Computed values

Formula	Symmetry	Case	Functional	γ_surf [J/m^2]
Ca2MnZn2As2O2	I4/mmm	(107) surface	r2SCAN	0.75